First-principles data

* CrI2Cl in C2/m, no. 12: r2SCAN+U+rVV10 ionization potential (IP) of the isolated layer 6.35 eV, electron affinity (EA) of a single layer 4.81 eV, net magnetic moment of the monolayer 3 μB per formula unit, layer height h from lowest to highest nucleus 3.16 Å, relaxation strain of the exfoliated layer 0.0 %, interlayer spacing in the crystal 6.59 Å
* Tb5V2O12 in P-1: r2SCAN+U electron density-of-states effective mass 24 m₀, CB effective density of states at room temperature 3e+21 cm⁻³, separation between the lowest conduction band and the next one of the same spin 0.31 eV, effective hole mass 9.7 m₀, mdh* 11 m₀, 300 K effective density of valence-band states NV 9.8e+20 cm⁻³
* LaLiCu2Ni2 in P-3m1, no. 164: PET-OMat-S (machine-learned potential) (remark: without LO-TO splitting) top zone-centre optical mode 404 1/cm
* Cu2ZrF8 in I222, no. 23: r2SCAN K0 38 GPa
* Fe2Rh3Pt2 in Cmmm, no. 65: r2SCAN CIE L* 88, CIELAB a* (+ red, − green) 1, CIELAB b* 0.00, C* value in CIELAB color space 1
* Ba3(BO3)As in P6_3/mmc, no. 194: strained cells' levels (r2SCAN, without spin-orbit coupling) DP constant for holes 2.4 eV
* Mg7Se2Te5 in R3m, no. 160, +3.6% shear strain between [11-20] and [0001]: PET-OMAD-S (machine-learned potential) E(ε) − E(0) 1.271 meV per atom, tangential stress 0.352 GPa
* CuAu-I ordered InGaAs2, Te-on-As substitution paired with a Be-on-Ga substitution, an ordered alloy: r2SCAN lowest energy found relative to the nearest-neighbour configuration for defects 4.84 Å apart in charge state 0 0.19 eV, lowest energy found relative to the nearest-neighbour configuration for defects 5.01 Å apart in charge state 0 0.19 eV
* InSiTe3 in P-31m, no. 162, interstitial H: r2SCAN+rVV10, against HSE06's band edges depth ΔE of the deepest defect level from the closer of Ec and Ev 0.18 eV, donor energy level below the bottom of the conduction band 0.18 eV, acceptor level above the VBM 0.77 eV, formation energy of H_i⁺ at the VBM 0.92 eV
* Y2ScSn2 in P4/mbm, no. 127: r2SCAN heat of formation -0.79 eV atom⁻¹
* Ba5Ga2Bi in I4/mcm, no. 140: r2SCAN Ba 5p PDOS per atom integrated over occupied states 6.0, occupied Ba 5p band center relative to the Fermi level -14.43 eV, Ga 4s PDOS per atom integrated over occupied states 1.5, occupied Ga 4s band center relative to the Fermi level -5.56 eV, Ga 4p PDOS per atom integrated over occupied states 3.1, occupied Ga 4p band center relative to the Fermi level -1.07 eV
* Pd4P in I4_1/a, no. 88: r2SCAN ρλ along the worst axis 18.9 ×10⁻¹⁶ Ω m²